Simulation summary

## Tl₃RuCl₇ [#8]
r2SCAN+rVV10 results
energy of formation: -1.01 eV/atom

## HgBe2Br6 [C2/c]
r2SCAN+rVV10 results
energy of formation: -0.92 eV/atom

## ordered BaSn₀.₅Ge₀.₅ [#38]
PBEsol results
energy of formation: -0.69 eV/atom

## Pd5SnSb [P4/mmm]
r²SCAN results
energy of formation: -0.47 eV/atom

## Mg₆SSe₅ [#157]
PBEsol results
energy of formation: -1.25 eV/atom

## K2N2Se [C2/c]
r2SCAN+rVV10 results
energy of formation: -0.80 eV/atom

## SnPo [#216]
PET-MAD-S 1.6 (machine-learned potential) results
energy of formation: 0.12 eV/atom

## Fe₇O₈ [#2]
r2SCAN+U results
energy of formation: -1.47 eV/atom

## SnGe5 [P63mc]
r²SCAN results
energy of formation: 0.06 eV/atom

## B2 TiRe
r²SCAN results
energy of formation: -0.43 eV/atom

## Sn₂TiS₆ [#12]
rVV10 results
energy of formation: -0.76 eV/atom

## InSb [#53]
N12 results
energy of formation: 0.09 eV/atom
experiment: InSb (F-43m): formation enthalpy -30.5 kJ/mol, or -0.158 eV/atom (298.15 K)